DFT results

compound & symmetry & method & energy above hull [meV/atom] & cohesive energy [eV/atom] & density [g/cm³] & formation energy with spin-orbit coupling [eV/atom] \\
\hline
Ag3 Bi2 Cs2 Rb1 & R$\bar{3}$m, no. 166 & r2SCAN+rVV10 & 40 & 2.42 & 6.19 & -0.287 \\